Crystal; Symmetry; Theory; Remark; Result
K3Na3CaI8; R-3m; r²SCAN+rVV10; -; unit cell volume (hexagonal axes, 45 atoms) 1776 Å³
MgHg₃SeTe₃; R3m, #160; SOGGA; -; "unit cell volume (hexagonal axes, 24 atoms) 779.3 Å³; volume per atom 32.47 Å³"
BaMnSb2; I4/mmm; DFT (PBE); not the ground state; cell volume V (16 atoms) 493.3 Å³
KLaHf₂O₆; P4/mmm, #123; SevenNet-0 (machine-learned potential); -; cell volume (Z = 1) 140.5 Å³
Ca₄PoTe₃; Pm3̄m, #221; HSE06 hybrid DFT; -; cell volume V (Z = 1) 264.8 Å³
HfZrMo₂; P4/mmm, #123; TPSS; -; "volume of the unit cell 72.67 Å³; number of formula units Z 1"
Li₅Be₁₂Al₁₂; I4̄3m, #217; r2SCAN meta-GGA; -; volume of the unit cell (Z = 2) 727.3 Å³
Sc₂Zr₃N₄; P3̄m1, #164; optB88-vdW; -; unit cell volume (Z = 1) 118.5 Å³
BeZn₂Se₃; P3m1, #156; SevenNet-l3i5 (machine-learned potential); -; "unit cell volume 129.8 Å³; number of formula units Z 1"
PdCd₃; I4/mmm, #139; r2SCAN meta-GGA; -; "unit cell volume 148.4 Å³; number of formula units Z 2; volume per atom 18.55 Å³"
Ag₃HfF₇; R3m, #160; r2SCAN meta-GGA; -; "cell volume V (hexagonal axes) 459.7 Å³; number of atoms in the cell 33; volume per atom 13.93 Å³"
MgHfNi₂; Fm3̄m, #225; HSE06 hybrid DFT; -; "cell volume V 236.1 Å³; number of atoms in the cell 16"
pyrochlore Lu₂V₂O₇; Fd3̄m, #227; r²SCAN+U; -; "unit cell volume (Z = 8) 971.5 Å³; volume per atom 11.04 Å³"
TaSnSe₂; P6̄m2, #187; r²SCAN+SOC; -; unit cell volume (4 atoms) 94.71 Å³
VPt2Al3; R-3m; r2SCAN meta-GGA; -; "cell volume V (hexagonal axes, 90 atoms) 1380 Å³; volume per atom 15.33 Å³"
Cs₂Li₃H₅; C2/m, #12; r2SCAN meta-GGA; -; "cell volume V 343.9 Å³; number of formula units Z 2"
Co₃PtSi₄; R3, #146; DFT (PBEsol); -; unit cell volume (hexagonal axes, Z = 3) 275.3 Å³
vacancy-ordered double perovskite Cs2SnCl6; Fm-3m; r²SCAN+rVV10; -; "cell volume V 1088 Å³; number of atoms in the cell 36"
Hg₃BeSe₂Te₂; R3m, #160; DFT (PBEsol); -; "conventional cell volume (hexagonal axes) 685.9 Å³; number of formula units Z 3; volume per atom 28.58 Å³"
TiPt₇Si₅Ge₃; Pm, #6; DFT-LDA; -; volume of the conventional unit cell (Z = 1) 244.4 Å³
ordered CdS₀.₅Te₀.₅; R3m, #160; DFT (PBEsol); -; cell volume (hexagonal axes, 12 atoms) 351.4 Å³
Ge₂I₃Cl; P3m1, #156; r²SCAN+D4; -; "unit cell volume 201.5 Å³; number of formula units Z 1"
monoclinic Ag₃VO₄; -; r²SCANh; -; volume of the unit cell (Z = 4) 465.6 Å³
MgZn₂S₃; C222, #21; SevenNet-0+D3(BJ) (machine-learned potential); -; volume of the conventional unit cell (Z = 4) 490.4 Å³